Calculated properties

Calculations on Cd3V2O8 (cadmium orthovanadate) (Pmc21, no. 26) with HSE06 hybrid DFT yield a theoretical least direct gap of 4.40 eV and a theoretical band gap with spin-orbit coupling of 4.28 eV.